TiAuGa in F-43m (element: Au) was studied in PBEsol, harmonic, where its root-mean-square displacement of Au along one axis at 298 K by PBEsol equals 0.072 Å.